Calculations on Pd3 Si4 Y2 Zn1 [#115] with vdW-DF3-opt1 yield a unit cell volume of 169.6 Å³, a number of atoms in the cell of 10 and a volume per atom of 16.96 Å³.

With HSE06, we obtain for Nb3 Ni2 [#139] a unit cell volume (10 atoms) of 149.9 Å³.

With revPBE+D3, we obtain for 2H-SnS2 [P-3m1] a unit cell volume of 65.01 Å³, a number of formula units Z of 1 and a volume per atom of 21.67 Å³.

With HSE06, we obtain for H2 Mg1 O2 Ra2 [#139] a unit cell volume (Z = 2) of 249.5 Å³.

Calculations on Mo1 S4 W1 [#6] with GFN1-xTB (tight binding) yield a unit cell volume of 103.1 Å³, a number of formula units Z of 1 and a volume per atom of 17.18 Å³.

With EAM (force field), we obtain for Co1 Fe2 [#65] a unit cell volume of 137.7 Å³ and a number of formula units Z of 4.

Calculations on Al2 La8 S1 Sb2 Se3 [#12] with MACE-MPA-0 (machine-learned potential) yield a unit cell volume of 988.2 Å³ and a number of formula units Z of 2.

Calculations on C2 P1 Sb1 Ti4 [#187] with r²SCAN yield a unit cell volume of 109.8 Å³, a number of formula units Z of 1 and a volume per atom of 13.73 Å³.